Calculated properties

## platinum (Pt) (P6₃/mmc)
r²SCAN results
cell volume V (4 atoms): 61.36 Å³

## ordered Hf₀.₅Zr₀.₅O₂ (Pban)
r²SCAN results
unit cell volume: 133.4 Å³
number of atoms in the cell: 12

## Mg4GeSe2S3 (Cm)
GGA-PBEsol results
unit cell volume: 379.5 Å³
number of formula units Z: 2

## TbRuAl4Ge2 (R-3m)
r²SCAN results
unit cell volume (hexagonal axes, 24 atoms): 457.0 Å³